Computed values

With r2SCAN+rVV10, we obtain for BiBrCl2 (Cm) an energy above hull of 23 meV/atom, a cohesive energy of 2.73 eV/atom, a density of 4.58 g/cm³ and a formation energy with spin-orbit coupling of -0.964 eV/atom.
With r2SCAN meta-GGA, we obtain for Ba₅(AsO₄)₃S (P2₁/m) an energy above hull of 64 meV/atom, a cohesive energy of 5.07 eV/atom and a density of 4.99 g/cm³.
Calculations on K2Fe2O(AsO4)2 (Pnma) with r2SCAN+U yield an energy above hull of 0.0 meV/atom and a density of 3.64 g/cm³.
With r2SCAN+rVV10, we obtain for NdYCl₃ (C2/m) (remark: 4f levels left out) an energy above hull of 3 meV/atom and a density of 4.18 g/cm³.
With r2SCAN meta-GGA, we obtain for IrSbS (Pbca) an energy above hull of 0.0 meV/atom, a cohesive energy of 4.79 eV/atom, a density of 10.08 g/cm³ and a formation energy with spin-orbit coupling of -0.573 eV/atom. Experimentally, IrSbS (pyrite type, P213) has a density of 10.45 g/cm³ (298 K, ordered, X-ray density).
Calculations on Gd₃BiO₄I₄ (Amm2) with r2SCAN+rVV10 yield an energy above hull of 5 meV/atom, a cohesive energy of 5.24 eV/atom, a density of 7.17 g/cm³ and a formation energy with spin-orbit coupling of -2.473 eV/atom.
With r2SCAN+rVV10, we obtain for NaInGa₂Cl₈ (P-3) an energy above hull of 5 meV/atom, a cohesive energy of 3.19 eV/atom and a density of 2.94 g/cm³.
Calculations on C17H10BrNO3 (P-1) with r2SCAN+rVV10 yield an energy above hull of 320 meV/atom, a cohesive energy of 5.38 eV/atom and a density of 1.82 g/cm³.
Calculations on C₁₅H₁₁Cl₂NOS (P-1) with r2SCAN+rVV10 yield an energy above hull of 249 meV/atom, a cohesive energy of 5.07 eV/atom and a density of 1.63 g/cm³.
With r2SCAN+U, we obtain for FrK₂VO₄ (I-42m) an energy above hull of 17 meV/atom, a density of 4.22 g/cm³ and a formation energy with spin-orbit coupling of -2.269 eV/atom.
With r2SCAN+U, we obtain for NiAuF6 (R-3) an energy above hull of 48 meV/atom, a density of 6.12 g/cm³ and a formation energy with spin-orbit coupling of -1.535 eV/atom.
Calculations on Cs2CuCl4 (Pnma) with r2SCAN+rVV10 yield an energy above hull of 14 meV/atom, a cohesive energy of 3.28 eV/atom and a density of 3.54 g/cm³.
Calculations on Na₄GeS₄ (P-42₁c) with r2SCAN meta-GGA yield an energy above hull of 0.0 meV/atom, a cohesive energy of 3.36 eV/atom and a density of 2.39 g/cm³.
With r2SCAN+rVV10, we obtain for C₂₆H₂₄Cl₂CoN₄O₈ (P-1) an energy above hull of 211 meV/atom, a cohesive energy of 5.04 eV/atom and a density of 1.63 g/cm³.
With r2SCAN meta-GGA, we obtain for CsSnSbF₆ (P3) an energy above hull of 29 meV/atom, a cohesive energy of 3.93 eV/atom, a density of 4.37 g/cm³ and a formation energy with spin-orbit coupling of -2.611 eV/atom.
With r2SCAN+rVV10, we obtain for C₃H₇CdNO₆ (Pna2₁) an energy above hull of 101 meV/atom, a cohesive energy of 4.39 eV/atom and a density of 2.54 g/cm³.
Calculations on Cd₂UF₈ (I-42m) with r2SCAN+U yield an energy above hull of 33 meV/atom and a density of 6.29 g/cm³.
With r2SCAN meta-GGA, we obtain for Li₂AgCuS₂ (Ibam) an energy above hull of 29 meV/atom, a cohesive energy of 3.46 eV/atom and a density of 4.08 g/cm³.
With r2SCAN+rVV10, we obtain for K₂PdBr₂Cl₂ (Pmm2) an energy above hull of 1 meV/atom, a cohesive energy of 3.19 eV/atom and a density of 3.26 g/cm³.
Calculations on C14H18Br2N2Pd (P-1) with r2SCAN+rVV10 yield an energy above hull of 140 meV/atom, a cohesive energy of 4.65 eV/atom and a density of 2.17 g/cm³.
With r2SCAN+rVV10, we obtain for PrTbH₂I₄ (P-6m2) (remark: 4f levels left out) an energy above hull of 7 meV/atom, a density of 6.04 g/cm³ and a formation energy with spin-orbit coupling of -1.405 eV/atom.
Calculations on Cs₂LiMoF₆ (Fm-3m) with r2SCAN+U yield an energy above hull of 3 meV/atom and a density of 4.95 g/cm³.
Calculations on LaAcMgO₄ (Cmcm) with r2SCAN meta-GGA yield an energy above hull of 32 meV/atom, a cohesive energy of 6.35 eV/atom, a density of 7.62 g/cm³ and a formation energy with spin-orbit coupling of -3.416 eV/atom.
With r2SCAN+rVV10, we obtain for C13H12CuN2O8 (P-1) an energy above hull of 181 meV/atom, a cohesive energy of 5.08 eV/atom and a density of 1.91 g/cm³.